First-principles data

Formula & Symmetry & Case & Theory & Phonon thermal conductivity (κ$_{ph}$) [W/m-K] & Lattice thermal conductivity κ$_l$ in the absence of isotopic disorder [W/m-K] & κ$_L$ at 100 nm grain size [W/m-K] & Lattice thermal diffusivity [mm²/s] & Volumetric heat capacity at constant volume [MJ/(m³ K)] & Heat-capacity-weighted anharmonic linewidth (% of frequency) \\
\hline
Ho$_2$O$_2$S & P$\bar{3}$m1 & T = 300 K & DFT-r2SCAN & 16 & 16 & 8.9 & 7.4 & 2.18 & 1.1 \\